Computed values

- trigonal lithium niobium fluoride Li2NbF6 (P-31m, #162): r2SCAN shifted to the HSE06 gap n(E ⊥ c) at 589 nm 1.57, refractive index for 589 nm light polarised parallel to the c-axis 1.56
- trigonal rubidium holmium yttrium oxide Rb2HoYO4 (P-3m1, #164): r2SCAN shifted to the HSE06 gap n(E ⊥ c) at 589 nm 1.89, refractive index for 589 nm light polarised parallel to the c-axis 1.83